At the DFT-PBEsol level, BaCaZn2Sn2 in Imm2 (remark: doubtful: the cell and its end members may not have kept one structure) shows an E_mix (ref. BaZnSn and CaZnSn, both P63/mmc) of 29.34 meV/atom.